DFT results

crystal	space group	functional	result
NaLiNb₂Te₄	Pnnm	r2SCAN+rVV10	volume of the unit cell 384.2 Å³; number of formula units Z 2
Cd₄Te₃S	Amm2	OFR2	volume of the unit cell 532.6 Å³; number of formula units Z 2
Ba₂AlNbO₆	P4/mmm	r2SCAN+rVV10	volume of the unit cell (Z = 1) 127.6 Å³
C14 ScMn₂	-	SCAN	unit cell volume (Z = 4) 195.1 Å³; volume per atom 16.26 Å³
ScTi₃	Cmcm	r²SCAN	cell volume (Z = 4) 300.6 Å³
Ta₃C₂	R3̄m	PET-OMat-S (machine-learned potential)	volume of the conventional unit cell (hexagonal axes) 192.7 Å³; number of atoms in the cell 15; volume per atom 12.85 Å³
InGa4AlP6	P3m1	GFN1-xTB (tight binding)	volume of the conventional unit cell 273.2 Å³; number of formula units Z 1
AgPd₇Al	Imm2	r²SCAN	unit cell volume 270.4 Å³; number of atoms in the cell 18
LiCuAl2S4	Pc	GGA-PBE	unit cell volume 311.0 Å³; number of formula units Z 2
InGaAs2	P3m1	HSE	unit cell volume 102.9 Å³; number of formula units Z 1
TiGeSi₂O₈	Immm	rigid-ion Morse (force field)	cell volume (24 atoms) 218.8 Å³
Zr₇AlN₂	Fm3̄m	PET-MAD-S 1.6 (machine-learned potential)	volume of the conventional unit cell 732.4 Å³; number of atoms in the cell 40